Computed values

Co6PtPd [Fm-3m, No. 225]
functional: PBEsol
conventional cell volume: 372.6 Å³
number of atoms in the cell: 32

Y4AsP2Sb [P2/m, No. 10]
functional: MACE-MPA-0 (machine-learned potential)
conventional cell volume (8 atoms): 200.0 Å³
volume per atom: 25.00 Å³

Ca4GeS5 [I4, No. 79]
functional: LDA
conventional cell volume: 423.8 Å³
number of atoms in the cell: 20

2H-tungsten diselenide
functional: rev-vdW-DF2
conventional cell volume: 125.8 Å³
number of atoms in the cell: 6
volume per atom: 20.96 Å³

InBP2 [R3m]
functional: PET-OMAD-S (machine-learned potential)
conventional cell volume (hexagonal axes, 12 atoms): 213.0 Å³

Ti4VC2N3 [R3m]
functional: LDA
conventional cell volume (hexagonal axes): 275.4 Å³
number of atoms in the cell: 30

Ti3TaAl4 [I4/mmm]
functional: PBE
conventional cell volume: 261.3 Å³
number of formula units Z: 2

TiTaMo6 [P4/mmm]
functional: r²SCAN
conventional cell volume (8 atoms): 127.2 Å³

elpasolite-type (NH4)2NaCrF6
functional: r2SCAN+U
conventional cell volume (72 atoms): 609.1 Å³
volume per atom: 8.460 Å³

RhLiPb4 [I422, No. 97]
functional: PET-OMAD-S (machine-learned potential)
conventional cell volume (12 atoms): 269.7 Å³
volume per atom: 22.47 Å³

Fe2Pt [P-3m1]
functional: r2SCAN-L
conventional cell volume (6 atoms): 80.96 Å³
volume per atom: 13.49 Å³

Zr3Ru2CuIn3 [P-62m, No. 189]
functional: r²SCAN
conventional cell volume (9 atoms): 167.3 Å³
volume per atom: 18.59 Å³